{"formula": "EuAg₂Ga₂", "sg": "I4/mmm", "xc": "PET-OMat-S (machine-learned potential)", "stiffness matrix element C44 [GPa]": 26.87, "Poisson's ratio (Hill)": 0.362, "isotropic aggregate V_P [km/s]": 3.188, "shear sound speed (polycrystalline) [km/s]": 1.482, "Debye characteristic temperature from elastic data [K]": 178.5}